Calculated properties

Formula  Space group  Case  Method  Result
Ti4CSb2N  P-3m1  -  HSEsol  density of states within about 0.2 eV of the Fermi level 0.433 states/eV per atom
CsMn2SbCl8  R32  -  DFT-HSE06  calculated least direct gap 3.83 eV; calculated band gap with spin-orbit coupling 3.56 eV
AlBa2SiP(010) surface  P2_1/m  4.3 Å thin film  optPBE-vdW  surface ionization energy 2.3 eV
AuRu4Zr5  P4/mmm  -  DFT-r2SCAN  formation energy -0.7 eV/atom